DFT results

HSE06+SOC run on Ag2PdCl4 in Cmce, conduction electrons finished: Seebeck coefficient at 600 K (doping 1e+18 per cm³) = -760 μV/K, Seebeck coefficient at 600 K (doping 1e+19 per cm³) = -561 μV/K, Seebeck coefficient at 600 K (doping 1e+20 per cm³) = -363 μV/K, Seebeck coefficient at 600 K (doping 1e+21 per cm³) = -164 μV/K
r2SCAN+SOC run on Ca3P4 in Fdd2, holes (remark: The undoped crystal's own electrons and holes change the coefficient by 10 μV/K or more up to 10¹⁹ per cm³ at 900 K, and the second set's often at heavier doping and lower temperature too. Those values hang on the gap, and on giving electrons and holes the same relaxation time. r2SCAN usually makes a gap too narrow. HSE06 gives these bands a gap of 1.47 eV) finished: Seebeck coefficient at 600 K (doping 1e+18 per cm³) = 733 μV/K, Seebeck coefficient at 600 K (doping 1e+19 per cm³) = 535 μV/K, Seebeck coefficient at 600 K (doping 1e+20 per cm³) = 337 μV/K, Seebeck coefficient at 600 K (doping 1e+21 per cm³) = 143 μV/K